Calculated properties

crystal & space group & system & theory & remark & result \\
\hline
ordered SiSe$_{1.5}$S$_{0.5}$ & Cm & $\mathrm{Fe_{Si}}$ & r²SCAN+rVV10 with HSE06 band edges & further charges may be stable & FWHM at room temperature of the luminescence from electron capture by a centre of charge 0 0.37 eV \\
ZnBr$_2$ & I4$_1$/acd & $\mathrm{Se_{Br}}$, 32g site at (0.01, -0.0, 0.88) & r²SCAN+rVV10 with HSE06 band edges & - & PL FWHM (300 K, hole capture, initial charge -1) 0.37 eV \\
ordered CaHf$_{0.5}$Zr$_{0.5}$O$_3$ & P2$_1$/c & $\mathrm{Va_{O}}$, reduced coordinates (0.35, 0.04, 0.25), position 4e & r²SCAN with HSE06 band edges & further charges may be stable & PL FWHM (300 K, hole capture, initial charge +1) 0.65 eV \\
alpha-GeTe & - & $\mathrm{Va_{Te}}$ & r²SCAN+rVV10 with HSE06 band edges & - & PL FWHM (300 K, hole capture, initial charge +1) 0.19 eV \\
P4ON6 & Pnnm & C on O's site & r²SCAN with HSE06 band edges & - & FWHM at room temperature of the luminescence from electron capture by a centre of charge 0 0.76 eV \\
ZnAl2O4 spinel & Fd-3m & Zn on Al's site & HSE & further charges may be stable & FWHM at room temperature of the luminescence from electron capture by a centre of charge 0 0.61 eV \\
sulvanite-type Cu$_3$VTe$_4$ & - & $\mathrm{Te_{i}}$ & r²SCAN+rVV10 with HSE06 band edges & further charges may be stable & PL FWHM (300 K, hole capture, initial charge -1) 0.17 eV \\
γ-Ge$_3$N$_4$ & - & $\mathrm{Cr_{Ge}}$, Wyckoff position 8a (0.12, 0.12, 0.12) & r²SCAN with HSE06 band edges & further charges may be stable & FWHM at room temperature of the luminescence from electron capture by a centre of charge +2 0.53 eV \\
hexagonal Y2O2S & P-3m1 & N on S's site & r²SCAN with HSE06 band edges & - & FWHM at room temperature of the luminescence from electron capture by a centre of charge 0 0.54 eV \\
CaInF$_5$ & C2/c & $\mathrm{Sm_{Ca}}$ & r²SCAN with HSE06 band edges & - & PL FWHM (300 K, hole capture, initial charge 0) 0.90 eV \\
MgSeO4 & Cmcm & Cr on Mg's site & r²SCAN with HSE06 band edges & further charges may be stable & PL FWHM (300 K, hole capture, initial charge 0) 0.72 eV \\
BiI3 & P-31m & Mg on Bi's site & r²SCAN+rVV10 with HSE06 band edges & further charges may be stable & FWHM at room temperature of the luminescence from electron capture by a centre of charge 0 0.50 eV \\
Mg2AsN3 & Cmc21 & Mg vacancy & r²SCAN with HSE06 band edges & further charges may be stable & FWHM at room temperature of the luminescence from electron capture by a centre of charge -1 0.60 eV \\
Y2TeSe2 & Immm & N on Se's site & r²SCAN+rVV10 with HSE06 band edges & further charges may be stable & FWHM at room temperature of the luminescence from electron capture by a centre of charge 0 0.34 eV \\
MgCdTe2 & Pmn21 & interstitial Cd & r²SCAN+rVV10 with HSE06 band edges & further charges may be stable & PL FWHM (300 K, hole capture, initial charge 0) 0.31 eV \\
LiGaSi$_2$O$_6$ clinopyroxene & C2/c & $\mathrm{Li_{Ga}}$ & r²SCAN with HSE06 band edges & The perfect crystal gains by a distortion that a defect or a carrier set off in another calculation, so it is probably unstable at 0 K, and these numbers are for the undistorted form & FWHM at room temperature of the luminescence from electron capture by a centre of charge -1 0.80 eV \\
ZnTe & - & $\mathrm{Zr_{Zn}}$ & r²SCAN+rVV10 with HSE06 band edges & further charges may be stable & PL FWHM (300 K, hole capture, initial charge 0) 0.22 eV \\
chalcopyrite CdSiAs$_2$ & I-42d & $\mathrm{Si_{i}}$ & r²SCAN with HSE06 band edges & - & PL FWHM (300 K, hole capture, initial charge 0) 0.25 eV \\
HgZnS2 & Pmn21 & S on Zn's site & r²SCAN with HSE06 band edges & - & FWHM at room temperature of the luminescence from electron capture by a centre of charge +1 0.38 eV \\
CsTbZnSe$_3$ & Cmcm & $\mathrm{Cs_{Tb}}$ & r²SCAN+rVV10 with HSE06 band edges & further charges may be stable & FWHM at room temperature of the luminescence from electron capture by a centre of charge -1 0.43 eV \\
Na$_3$DyCl$_6$ & P2$_1$/c & $\mathrm{Na_{i}}$ & r²SCAN+rVV10 with HSE06 band edges & further charges may be stable & PL FWHM (300 K, hole capture, initial charge 0) 0.57 eV \\
ZnInGaO$_4$ & R3m & $\mathrm{Mn_{Ga}}$ & r²SCAN with HSE06 band edges & further charges may be stable & FWHM at room temperature of the luminescence from electron capture by a centre of charge +1 0.67 eV \\
Sr$_2$YAg$_5$S$_6$ & C2/m & $\mathrm{Zr_{Y}}$ & r²SCAN with HSE06 band edges & further charges may be stable & PL FWHM (300 K, hole capture, initial charge 0) 0.35 eV \\
Au$_2$O$_3$ & Fdd2 & $\mathrm{C_{O}}$, crystallographic site 16b, atomic coordinates (0.02, 0.33, 0.13) & r²SCAN with HSE06 band edges & further charges may be stable & PL FWHM (300 K, hole capture, initial charge -1) 0.29 eV \\